LaCo<sub>2</sub> (R-3m) / GGA-PBE / cell volume V (hexagonal axes) 294.1 Å³ / number of formula units Z 6 / volume per atom 16.34 Å³
Ti7Sn4 (R-3m) / PET-OMAD-S (machine-learned potential) / cell volume V (hexagonal axes, Z = 3) 607.0 Å³ / volume per atom 18.39 Å³
TaAlRu3 (Cmcm) / r²SCAN+SOC / cell volume V (Z = 4) 288.7 Å³ / volume per atom 14.43 Å³
La<sub>2</sub>Cr<sub>2</sub>B<sub>3</sub> (C2/m) / r²SCAN / cell volume V 1031 Å³ / number of formula units Z 8
Ti2Pb2C (R-3m) / r²SCAN / cell volume V (hexagonal axes, 15 atoms) 292.5 Å³
CdSe (P6<sub>3</sub>/mmc) / r²SCAN / cell volume V 93.41 Å³ / number of atoms in the cell 4
NaAc<sub>2</sub>FeSe<sub>6</sub> (Fm-3m) / MS1 / cell volume V (40 atoms) 992.5 Å³
Li<sub>2</sub>ZrCl<sub>6</sub> (P4<sub>2</sub>/mnm) / r²SCAN+rVV10 / cell volume V 398.0 Å³ / number of atoms in the cell 18 / volume per atom 22.11 Å³
Sc<sub>4</sub>Ta<sub>3</sub>NbO<sub>16</sub> (C2) / MACE-MPA-0 (machine-learned potential) / cell volume V 575.9 Å³ / number of formula units Z 2
Ge<sub>2</sub>TeI<sub>2</sub> (R-3m) / r²SCAN+rVV10 / cell volume V (hexagonal axes, Z = 3) 475.8 Å³ / volume per atom 31.72 Å³
La3YAl2O9 (P3m1) / MACE-MPA-0 (machine-learned potential) / cell volume V 205.1 Å³ / number of formula units Z 1
La<sub>4</sub>Ru (I4<sub>1</sub>/amd) / r²SCAN / cell volume V 692.6 Å³ / number of atoms in the cell 20 / volume per atom 34.63 Å³
Cr<sub>3</sub>Pt (Pm-3m) / GGA-PBEsol / cell volume V (Z = 1) 49.07 Å³
TaNi<sub>7</sub> (P-6m2) / r²SCAN / cell volume V 89.89 Å³ / number of atoms in the cell 8
PbSi<sub>3</sub>C<sub>2</sub>Ge<sub>2</sub> (Cmm2) / GGA-PBE / cell volume V (16 atoms) 278.2 Å³
MoTiSi3C5 (P3m1) / optB88-vdW / cell volume V 115.5 Å³ / number of formula units Z 1
Hf<sub>2</sub>Zr<sub>3</sub>TiN<sub>6</sub> (P-62m) / TM / cell volume V 137.4 Å³ / number of atoms in the cell 12 / volume per atom 11.45 Å³
SrInGa<sub>2</sub> (Pnma) / r²SCAN / cell volume V (Z = 4) 399.2 Å³ / volume per atom 24.95 Å³
zinc-blende BAs / r²SCAN+D3(BJ) / cell volume V (Z = 4) 108.3 Å³
Al<sub>3</sub>P<sub>2</sub>As (P3m1) / PET-OMat-S (machine-learned potential) / cell volume V 130.4 Å³ / number of formula units Z 1
InAuSb<sub>2</sub> (P3m1) / GGA-PBEsol / cell volume V 374.3 Å³ / number of atoms in the cell 12
Sr<sub>2</sub>TiPbO<sub>6</sub> (P4mm) / r²SCAN / cell volume V (Z = 1) 137.9 Å³
BaPdNiSi (R3m) / HSE / cell volume V (hexagonal axes, 12 atoms) 254.3 Å³ / volume per atom 21.19 Å³
Mo2BC (Cmcm) / optB86b-vdW / cell volume V (16 atoms) 165.4 Å³